DFT results

Q: What does r²SCAN give for InTa4Se4S4 (space group F-43m, cubic)?
A: The cohesive energy is 5.33 eV/atom and the formation energy with spin-orbit coupling is -1.013 eV/atom.